crystal	symmetry	system	method	remark	lattice thermal conductivity along the a axis within a single 100 nm grain [W/mK]	grain-interior phonon thermal conductivity parallel to b at 100 nm grain size [W/mK]	intragrain lattice thermal conductivity along c for a grain size of 100 nm [W/mK]
CoV2S6	C2/m	for T = 600 K	r2SCAN+rVV10	metallic, and in good metals electrons carry most of the heat; the lattice part leaves out scattering by electrons, so may be too high	1.0	10	4.6
KSbSeS	P-1	for T = 300 K	r2SCAN+rVV10	-	1.1	1.1	1.4